First-principles data

| crystal | symmetry | theory | field gradient Vzz (Li) [×10²¹ V/m²] | field gradient's asymmetry (Li) | quadrupole coupling size (Li) [MHz] | highest NQR line (Li) [MHz] | field gradient Vzz (Fe) [×10²¹ V/m²] | field gradient's asymmetry (Fe) |
|---|---|---|---|---|---|---|---|---|
| monoclinic LiFeF5 | C2/c, #15 | r2SCAN+U | 0.082 | 0.19 | 0.080 | 0.040 | 0.83 | 0.84 |